formula  space group  theory  spin magnetic moment μ_S on the titanium atom [Bohr magnetons]
TiOCl  Pmmn  SCAN  0.65